Computed values

We ran PBEsol on FeB-type titanium monosilicide and found that its unit cell volume (Z = 4) is 120.7 Å³.
We ran HSE06 on ReRh2 [Cmcm, orthorhombic] and found that its unit cell volume (Z = 4) is 163.7 Å³.
When tantalum dioxide bromide (TaO2Br) [Cmcm, orthorhombic] is calculated with r2SCAN+D4, the unit cell volume (16 atoms) is 277.8 Å³.
We ran r2SCAN on LaNi2Ge2 [I4/mmm, tetragonal] and found that its unit cell volume is 173.3 Å³ and its number of atoms in the cell is 10.
We ran PBEsol on WPd7 [I4/mmm, tetragonal] and found that its unit cell volume (16 atoms) is 233.4 Å³ and its volume per atom is 14.59 Å³.
We ran LDA on NaSc2NbO6 [P4mm] and found that its unit cell volume is 125.4 Å³ and its number of atoms in the cell is 10.
When Sr2MgCu4Si3 [P-4m2, tetragonal] is calculated with r2SCAN, the unit cell volume is 180.3 Å³ and the number of formula units Z is 1.
When ScTiSi [P4/nmm, tetragonal] is calculated with PET-OMat-S (machine-learned potential), the unit cell volume is 109.0 Å³ and the number of atoms in the cell is 6.
We ran r2SCAN on Y6C3S [P21/m] and found that its unit cell volume (Z = 2) is 424.4 Å³ and its volume per atom is 21.22 Å³.
We ran HSE06 on BaBiPO6 [P312, trigonal] and found that its unit cell volume is 130.2 Å³, its number of formula units Z is 1 and its volume per atom is 14.47 Å³.
When Cd2Ge2P3As [C2, monoclinic] is calculated with PET-OMat-S+D3(BJ) (machine-learned potential), the unit cell volume is 367.3 Å³ and the number of atoms in the cell is 16.
When SmAg4Cd2 [I4/mmm, tetragonal] is calculated with r2SCAN, the unit cell volume (14 atoms) is 283.6 Å³ and the volume per atom is 20.26 Å³.